{"formula": "Au₅Ag₃", "sg": "Cmmm", "xc": "DFT-r2SCAN", "volume [Å3/atom]": 17.4}
{"formula": "BiGaZn₂O₆", "sg": "R3", "xc": "SevenNet-0 (machine-learned potential)", "volume [Å3/atom]": 11.6}
{"formula": "SnNiZr half-Heusler", "xc": "HSE06+SOC", "S (undoped, 300 K) [μV/K]": -359, "S (undoped, 600 K) [μV/K]": -182, "S (undoped, 900 K) [μV/K]": -130}
{"formula": "CaMgGe", "sg": "Pnma", "case": "Li on Mg's site", "xc": "DFT-HSE06", "transition level ε(0/−) measured from the VBM [eV]": 0.00, "transition level ε(0/−) measured down from the CBM [eV]": 0.29}
{"formula": "ordered Hf₀.₅Zr₀.₅O₂", "sg": "P2₁/c", "xc": "DFT-r2SCAN", "smallest separation between any zirconium atom and another atom [Å]": 2.099}
{"formula": "Al₂ZnSeTe₃", "sg": "P1", "xc": "DFT-r2SCAN", "lowest optical phonon frequency at Γ (imaginary shown as negative) [1/cm]": 66.09, "average high-frequency dielectric constant": 6.890, "long-wavelength refractive index n∞ averaged over polarisation directions": 2.625}
{"formula": "NiCeSi₂", "sg": "Cmcm", "xc": "DFT-r2SCAN", "ρλ along the worst axis [×10⁻¹⁶ Ω m²]": 40.5}
{"formula": "Zn₂Tb₅Sb", "sg": "I4/mcm", "xc": "DFT-r2SCAN", "modulus of elasticity in shear [GPa]": 33, "Young's modulus [GPa]": 84}
{"formula": "ZnAg₉", "sg": "Pmmm", "xc": "rev-vdW-DF2", "remark": "doubtful: it includes the strain energy of another functional's geometry", "E_form [eV/atom]": -0.01}
{"formula": "WScGe₂", "sg": "Pbam", "xc": "DFT-r2SCAN", "mass density [g/cm3]": 8.99, "energy above the lowest-energy combination of other phases [meV atom⁻¹]": 39, "cohesive energy (E_coh) [eV/atom]": 5.35, "density of states at the Fermi level [per eV per atom]": 0.38}
{"formula": "Zn₃As₂O₈", "sg": "P2₁/c", "xc": "DFT-r2SCAN", "specific heat cv at 298 K [J/(g K)]": 0.508}
{"formula": "NpYLa₂O₈", "sg": "P2/m", "xc": "r2SCAN+SOC", "valence-band spin splitting Δv [meV]": 0.00, "valence-band spin-splitting coefficient α [eV Å]": 0.00, "spin-splitting energy ΔE (CB) [meV]": 0.00, "conduction-band spin-splitting coefficient α [eV Å]": 0.00}
{"formula": "GeTaWS₇", "sg": "Pm", "xc": "r2SCAN+rVV10", "E_form [eV/atom]": -0.73}
{"formula": "Pt₄S₃Se₃Te₂", "sg": "Cm", "case": "free-standing 2D crystal, 1-layer slab", "xc": "r2SCAN+D3(BJ)", "cleavage energy Ecl [J m-2]": 0.49}
{"formula": "Co₂RhIrZr₄", "sg": "Amm2", "xc": "MACE-MPA-0 (machine-learned potential)", "incompressibility [GPa]": 138}
{"formula": "Ti2CoIr2CuAl2", "sg": "P-4m2", "xc": "DFT-r2SCAN", "net spin moment [Bohr magnetons per atom]": 0.00}